1. amorphous WO3, interstitial Cl, mean over sites: r2SCAN (remark: the same calculation in HSE06 failed its lab check; a learned potential made the glass) ε(+1/0) − E_v 1.71 eV, ε(0/-1) − E_v 0.62 eV, ε(+1/-1) − E_v 1.17 eV